Simulation summary

Formula & Space group & Method & Remark & Result \\
\hline
Ni$_2$Mg$_7$O$_{10}$ & P4/mmm & r²SCAN & - & total spin moment 0.00 μB/formula unit \\
NiNa$_2$KO$_2$ & I4/mmm & r²SCAN & the magnetic order is undecided & total magnetic moment per formula unit 0.00 μB \\
NaMg2AlTe4 & Pc & r2SCAN+rVV10 & - & net magnetic moment 0.00 μB per formula unit \\
CaSmHf3N5 & R3m & r²SCAN & 4f moments left out & total magnetic moment per formula unit 0.00 μ_B \\
ThCr$_7$Ba$_8$F$_{48}$ & R$\bar{3}$ & HSE06 & the magnetic order is undecided & total magnetic moment per formula unit 14.00 μ_B \\
Sn$_2$AuMg$_2$ & P$\bar{4}$m2 & PBEsol & - & total magnetic moment 0.00 μB/formula unit \\
NbYF$_6$ & R3 & r²SCAN & - & net magnetic moment 0.00 μB/formula unit \\
CrHS$_2$ & I4$_1$md & PBE & - & magnetic moment 3.0 μB per formula unit \\
InCu$_4$Mg & F$\bar{4}$3m & r²SCAN & - & magnetic moment per formula unit 0.00 μB \\
BaRuSbO6 & P312 & r²SCAN & - & net magnetic moment 0.00 μB/formula unit \\
Pt$_2$Co$_2$Pd$_4$Fe & C2/m & TASK & another spin order may be lower & total spin moment per formula unit 9.77 μB \\
MgGe$_2$Bi$_2$ & Pm & r2SCAN+rVV10 & - & total spin moment 0.00 μB/formula unit \\
Be$_3$Fe & P4/mmm & HSE06 & not the ground state; doubtful: it relaxed to a cell whose proportions differ from the given one's by over 8% & net moment 0.00 μB/formula unit \\
ZnCuScP$_2$ & P3m1 & r²SCAN & - & magnetic moment per formula unit 0.00 μB \\
SnSF$_2$ & P4/nmm & r2SCAN+rVV10 & - & net moment 0.00 μB/formula unit \\
CoCu & P63/mmc & r²SCAN & another spin order may be lower & magnetic moment 1.80 μB per formula unit \\
SnYSr$_2$N$_3$ & C2/m & r²SCAN & - & magnetic moment 0.00 μB/formula unit \\
Al$_2$RhTi & I4/mmm & PBE & another spin order may be lower & total spin moment 1.29 μB per formula unit \\
antiperovskite GaFe$_3$N & - & PBE & - & total spin moment per formula unit 5.27 μB \\
TiKF$_2$Cl$_2$ & P4/mmm & HSE06 & another spin order may be lower & total spin moment 1.00 μB/formula unit \\
Pb$_4$PdCs & I4/mcm & r²SCAN & - & total magnetic moment 0.00 μB per formula unit \\
Pt$_4$Fe & I4/m & r²SCAN & - & total spin moment 4.8 μB/formula unit \\
RbDyO2 & R-3m & PBEsol & other calculations of this phase find no net moment & total magnetic moment 5.0 μB per formula unit \\
diiron carbide & I4/mcm & PBEsol+SOC & another spin order may be lower & total spin moment 3.18 μB per formula unit \\